TiRu2Ge (space group Fm-3m, cubic) by PET-MAD-S 1.6 (machine-learned potential) → conventional cell volume (16 atoms) 221.2 Å³
InGaS3 (space group P6_3/mmc, hexagonal) by MACE-MPA-0 (machine-learned potential) → conventional cell volume (Z = 2) 215.1 Å³
RhSbSe (space group P213) by DFT-r2SCAN → conventional cell volume 241.1 Å³, number of atoms in the cell 12
YGaI4 (space group C2/m, monoclinic) by DFT (LDA) → conventional cell volume (Z = 2) 442.7 Å³, volume per atom 36.89 Å³